First-principles data

cubic LiBr(100)/hexagonal TlInS2(10-10) junction, fit 2 | r²SCAN+rVV10 | ideal work of separation (W_sep): 0.270 J m-2 | minimum interfacial distance: 2.56 angstrom | interface dipole barrier: 0.996 eV